Calculated properties

PdMn3 (P-4m2, tetragonal), (112) facet | r²SCAN | surface energy σ: 1.78 J m-2
K2B2S7 (C2/c), at 600 K | r²SCAN | median speed of heat-carrying phonons along the lowest-κ direction: 1.4 km s⁻¹ | median relaxation time τ of the heat carriers in the most thermally resistive direction: 4.2 ps
MnNi3Te8 (C2/m, monoclinic) | r²SCAN+rVV10 | exfoliation energy per unit area: 30.6 meV Å⁻² | exfoliation energy: 133 meV per atom | exfoliation energy relative to a lower-energy bulk stacking: 31.0 meV Å⁻² | single-layer electronic density of states at the Fermi energy: 0.49 per eV per atom | work function W of the 2D sheet: 4.67 eV
RhNi2 (C2/c, monoclinic) | r²SCAN + spin-orbit coupling | magnetocrystalline anisotropy constant: 0.40 MJ/m³ | μ₀H_a: 1.2 T | magnetic hardness parameter √(K/(μ₀M_s²)): 0.82 | theoretical maximum energy product: 150 kJ/m³ | spin-only saturation magnetization μ₀M_s: 0.87 T